{"formula": "K5MnCl8", "sg": "#65", "xc": "r²SCAN+U+rVV10 shifted to the HSE06 gap", "a-axis refractive index at 589 nm": 1.65, "refractive index for 589 nm light polarised parallel to the b-axis": 1.54, "refractive index along the c axis at 589 nm": 1.66}
{"formula": "La7Fe4C9", "sg": "C2/m", "xc": "DFT-r2SCAN", "density of states at the Fermi energy [per eV per atom]": 0.22}
{"formula": "PdPtZn3Sn2", "sg": "#194", "xc": "DFT-r2SCAN", "single-crystal elastic constant C11 [GPa]": 165, "single-crystal elastic constant C12 [GPa]": 100, "single-crystal elastic constant C13 [GPa]": 75.4, "single-crystal elastic constant C33 [GPa]": 191, "single-crystal elastic constant C44 [GPa]": 38.7}
{"formula": "InNi4", "sg": "#71", "xc": "MACE-MPA-0 (machine-learned potential)", "remark": "doubtful: it relaxed to a cell whose proportions differ from the given one's by over 8%; without LO-TO splitting", "highest-frequency Γ mode without LO–TO splitting [cm⁻¹]": 227}
{"formula": "Pt2Al3", "sg": "P-3m1", "case": "at 300 K", "xc": "DFT-r2SCAN", "remark": "metallic, and in good metals electrons carry most of the heat; the lattice part leaves out scattering by electrons, so may be too high", "carrier thermal conductivity at room temperature according to the Wiedemann–Franz law [W/(m·K)]": 120, "lattice component of thermal conductivity (κ_l) [W/(m·K)]": 9.3, "isotope-pure lattice thermal conductivity (LTC) [W/(m·K)]": 9.4, "κ_L at 100 nm grain size [W/(m·K)]": 5.0, "thermal diffusivity due to phonons [mm²/s]": 4.0, "C_V per unit volume [MJ/(m³ K)]": 2.35, "C_v-weighted anharmonic phonon linewidth as % of frequency": 1.3}
{"formula": "YScO2", "sg": "#166", "case": "vanadium replacing Sc, 1/7 substitution", "xc": "TM", "largest single-site spin moment (m_max) [μB]": 1.638}
{"formula": "Na2BiSbO4", "sg": "C2", "case": "Cl substituting for O (3-fold site), 1 in 16", "xc": "DFT-r2SCAN", "remark": "doubtful", "substitution energy E_sub [eV]": 1.75}
{"formula": "CaO2", "sg": "#15", "case": "small hole polaron", "xc": "DFT-r2SCAN", "E_trap [eV]": 0.79, "energy level above the valence band maximum [eV]": 2.12, "lattice distortion energy [eV]": 1.33, "hopping energy barrier E_hop [eV]": 0.35}
{"formula": "Ti2V4Al3N3", "sg": "C2/c", "xc": "DFT-r2SCAN", "partial DOS of Ti 3d states at E_F per eV and Ti atom": 0.51, "partial DOS of V 3d states at E_F per eV and V atom": 0.86, "partial DOS of Al 3p states at E_F per eV and Al atom": 0.071, "partial DOS of N 2p states at E_F per eV and N atom": 0.055}
{"formula": "CoSbP", "sg": "#14", "xc": "DFT-r2SCAN", "electron effective mass m_e* at 10° from c [m0]": 0.47, "m_n* at 10° to the bc-plane normal [m0]": 1.3, "b-axis electron effective mass [m0]": 3.3}
{"formula": "Y4N3", "sg": "R-3m", "xc": "DFT-PBEsol", "density of states within about 0.2 eV of the Fermi energy [states/eV per atom]": 0.223}
{"formula": "Gd2Mo4O15", "sg": "#2", "xc": "r²SCAN+U with independent particles and r²SCAN+U's gap", "V_d": 14.0, "polarization-dependent absorption edge shift [eV]": 0.38, "high-frequency dielectric constant ε_∞ in the independent-particle approximation": 4.62, "α at λ = 589 nm [per μm]": 0.00, "maximum theoretical power conversion efficiency (PCE) of a solar absorber layer 30 nm thick [%]": 0.75}
{"formula": "CaSF", "sg": "#64", "xc": "DFT-r2SCAN", "rms atomic displacement of calcium per Cartesian direction at 0 K [angstrom]": 0.050, "rms atomic displacement of sulfur per Cartesian direction at 0 K [angstrom]": 0.054, "rms atomic displacement of fluorine per Cartesian direction at 0 K [angstrom]": 0.064}
{"formula": "amorphous Si4O5N2", "case": "F on O's site, mean over sites", "xc": "DFT-HSE06", "remark": "this method missed its lab check in oxides; a learned potential made the glass; HSE06 spreads holes too much in silica; only 2 of 6 sites gave a value", "vertical (Franck–Condon) +1 → 0 transition level above the VBM [eV]": 5.19, "vertical charge transition level below the CBM, charge +1 to 0 [eV]": 0.58}
{"formula": "Cu2ZrSe2S", "sg": "#12", "xc": "DFT-r2SCAN", "convex hull distance ΔE_hull [meV per atom]": 17, "atomisation energy per atom [eV/atom]": 4.51, "crystal density [g/cm3]": 5.64}
{"formula": "CaPd2Ga", "sg": "#166", "xc": "DFT-r2SCAN", "partial DOS of Ca 3d states at E_F per eV and Ca atom": 0.30, "partial DOS of Pd 4d states at E_F per eV and Pd atom": 0.20, "partial DOS of Ga 4s states at E_F per eV and Ga atom": 0.069, "partial DOS of Ga 4p states at E_F per eV and Ga atom": 0.59}
{"formula": "LaAgGeTe3", "sg": "#11", "xc": "r²SCAN + SOC", "spin splitting of the valence band [meV]": 0.00, "coefficient α of the SOC-induced valence-band spin splitting [eV Å]": 0.00, "magnitude of the conduction-band spin splitting [meV]": 0.00, "conduction-band spin-splitting constant α [eV Å]": 0.00}
{"formula": "Na4Al3Ge3O12Cl", "sg": "P-43n", "xc": "DFT-r2SCAN", "bulk modulus B [GPa]": 56}
{"formula": "MgBe2Cl6", "sg": "#60", "case": "temperature: 300", "xc": "Boltzmann equation in r²SCAN", "r2SCAN direction-averaged lattice thermal conductivity κ_L at room temperature [W/(m·K)]": 0.91, "lattice contribution to the thermal conductivity along the least conducting axis at room temperature, calculated by solving the BTE with the r²SCAN functional [W/(m·K)]": 0.73, "ratio of largest to smallest principal lattice thermal conductivity at room temperature from the phonon Boltzmann equation at the r²SCAN level": 1.60, "r2SCAN Boltzmann-equation mean phonon linewidth relative to frequency at room temperature [%]": 4.98, "fractional contribution of intermode tunnelling to κ_ph at room temperature from the phonon Boltzmann equation in r2SCAN [%]": 40.13}
{"formula": "LiNdGe", "sg": "P-62m", "xc": "DFT-r2SCAN", "optical absorption per unit volume of a small spherical particle in water between 400 and 700 nm [μm²/μm³]": 14, "optical absorption per unit volume of a small spherical particle in water between 700 and 1350 nm [μm²/μm³]": 3.2}
{"formula": "LaFeGa", "sg": "#12", "xc": "DFT-r2SCAN", "product of resistivity and electron mean free path along the least favourable axis [×10⁻¹⁶ Ω m²]": 31.3, "current spin polarization [%]": 16}
{"formula": "zinc-blende ZnS", "sg": "#216", "case": "complex of Al replacing Zn and Al replacing Zn", "xc": "DFT-HSE06", "metastable (2+/+) level relative to the valence band maximum [eV]": 3.24, "metastable (2+/+) level's depth below the conduction band minimum [eV]": 0.13, "metastable (+/0) level relative to the valence band maximum [eV]": 2.79, "metastable (+/0) level's depth below the conduction band minimum [eV]": 0.58}
{"formula": "Cd3InCr8AsSe3S12", "sg": "#6", "xc": "DFT-HSE06", "theoretical direct band gap [eV]": 1.35}
{"formula": "Al2SbAs", "sg": "P-4m2", "case": "(001) surface, ending in half a plane of Al over As, from the bulk band edges", "xc": "r²SCAN+rVV10", "surface electron affinity χ [eV]": 4.32}
{"formula": "Ti2MnRh3", "sg": "#123", "xc": "DFT-r2SCAN", "formation enthalpy [eV/atom]": -0.76}
{"formula": "YScO2Se", "sg": "#11", "case": "O antisite on the Se site, Δμ at the growth limit of lowest defect ΔH_f", "xc": "r²SCAN with HSE06 band edges", "charge-state +1 formation energy (E_F at the VB maximum) [eV]": 1.95, "charge-state 0 formation energy (E_F at the VB maximum) [eV]": 2.15, "charge-state -1 formation energy (E_F at the VB maximum) [eV]": 4.98}
{"formula": "Cd5Mg3Se6Te2", "sg": "#160", "xc": "optPBE-vdW", "remark": "doubtful: the gap is so narrow that the bands may be inverted", "m_h* (harmonic average over directions) [m0]": 0.242}
{"formula": "C6H13CdNO9", "sg": "#4", "xc": "r²SCAN+rVV10", "convex hull distance ΔE_hull [meV per atom]": 82, "atomisation energy per atom [eV/atom]": 4.46, "crystal density [g/cm3]": 2.27}
{"formula": "Ba3Bi6GeSe13", "sg": "#11", "xc": "r²SCAN+rVV10", "convex hull distance ΔE_hull [meV per atom]": 9, "atomisation energy per atom [eV/atom]": 3.62, "crystal density [g/cm3]": 6.80, "formation enthalpy with spin-orbit coupling [eV/atom]": -0.896}
{"formula": "Y5Si3", "sg": "#140", "case": "neutral vacant Y site (8-fold site), 32-atom simulation cell, Y-rich chemical potentials", "xc": "PET-OMat-S (machine-learned potential)", "defect formation energy [eV]": 1.74}
{"formula": "Cu2Al7", "sg": "P-31m", "xc": "PET-OMat-S (machine-learned potential)", "atomic volume [A^3/atom]": 15.1}
{"formula": "Li3NpBr8", "sg": "#12", "xc": "r²SCAN+rVV10", "nearest-neighbour Li–Br distance [angstrom]": 2.58, "nearest-neighbour Np–Br distance [angstrom]": 2.69}